Simulation summary

marcasite-type OsP2; r2SCAN; mean longitudinal polar phonon 47 meV
cubic antiperovskite AgMn3N; MACE-MPA-0 (machine-learned potential) (remark: not the ground state; without LO-TO splitting); top optical phonon 550 cm⁻¹
FePd12Ag3 (space group P4/mmm); r2SCAN; nearest neighbours (Fe–Pd) 2.69 Å; nearest neighbours (Pd–Pd) 2.69 Å; nearest neighbours (Pd–Ag) 2.79 Å
TlLaIn2Cl6 (space group R3); PBEsol; bulk modulus 14 GPa
AlGa2InSb4 (space group I-4); PBEsol; shear modulus (Hill average) 27.66 GPa; Young's modulus (Hill average) 70.04 GPa; elastic constant C11 75.89 GPa; elastic constant C12 37.20 GPa; elastic constant C13 37.02 GPa
RbTaSe2 (space group P-6m2); PBEsol on HSE06 bands with spin–orbit coupling; electron mobility at 300 K (mean over directions) 86.21 cm²/(V s); electron mobility at 300 K (in the basal plane) 81.12 cm²/(V s); electron mobility at 300 K (along c) 96.41 cm²/(V s); hole mobility at 300 K (mean over directions) 169.0 cm²/(V s); hole mobility at 300 K (in the basal plane) 195.7 cm²/(V s); hole mobility at 300 K (along c) 115.6 cm²/(V s)
GeTa2O6 (space group Cc); r2SCAN (remark: signs depend on the cell's orientation); piezoelectric strain coefficient (d11) 3.0 pC/N; piezoelectric strain coefficient (d12) 0.0 pC/N; piezoelectric strain coefficient (d13) 1.7 pC/N; piezoelectric strain coefficient (d15) 4.8 pC/N; piezoelectric strain coefficient (d24) 8.6 pC/N; piezoelectric strain coefficient (d26) 0.6 pC/N
Ti2MgB6 (space group P6/mmm); PET-MAD-S 1.6 (machine-learned potential); bulk modulus 167 GPa